Simulation summary

compound & symmetry & method & result \\
\hline
CsBe4P2As & P4/mmm & r2SCAN meta-GGA & unit cell volume (Z = 1) 142.3 Å³; volume per atom 17.79 Å³ \\
HfRh & Pm-3m & GGA-PBE & unit cell volume 35.10 Å³; number of formula units Z 1 \\
SrAu5 intermetallic & P6/mmm & r2SCAN meta-GGA & unit cell volume (Z = 1) 127.9 Å³; volume per atom 21.32 Å³ \\
RbYbS2 (rubidium ytterbium sulfide) & P6_3/mmc & SCAN+rVV10 & unit cell volume 205.3 Å³; number of atoms in the cell 8; volume per atom 25.67 Å³ \\
MgTe2 (magnesium telluride) & Pnnm & r2SCAN meta-GGA & unit cell volume (Z = 2) 183.2 Å³; volume per atom 30.53 Å³ \\
CoNi2Si6 & P-3m1 & PET-OMat-S (machine-learned potential) & unit cell volume 117.5 Å³; number of atoms in the cell 9 \\
Ni3Si2 (nickel silicide) & R-3m & r2SCAN meta-GGA & unit cell volume (hexagonal axes, 30 atoms) 359.4 Å³ \\
PtCo3 intermetallic & Imm2 & GGA-PBEsol & unit cell volume (Z = 2) 93.80 Å³ \\